Computed values

Crystal, Space group, System, Functional, Result
CaCd₂K₂O₄, C2/m, -, r²SCAN, E(VB) − E(VB−1) 0.00 eV
HfPdSi, Pnma, "Nb substituting for Hf, 1 in 8", HSE06, calculated E_gap (HOMO-LUMO) 0.000 eV
thorium oxide selenide (ThOSe), P4/nmm, hole-type charge carriers, HSE06 with spin–orbit coupling, thermoelectric power (TEP) at 900 K with doping of 1e+18 per cubic centimetre 574 μV K⁻¹; thermoelectric power (TEP) at 900 K with doping of 1e+19 per cubic centimetre 379 μV K⁻¹; thermoelectric power (TEP) at 900 K with doping of 1e+20 per cubic centimetre 206 μV K⁻¹; thermoelectric power (TEP) at 900 K with doping of 1e+21 per cubic centimetre 78 μV K⁻¹
As₃La₂NbRh₄, P4̄m2, -, r²SCAN, L* value 74; a* coordinate in CIELAB color space 0.00; CIE b* -1; chroma in the CIE L*a*b* colour space 1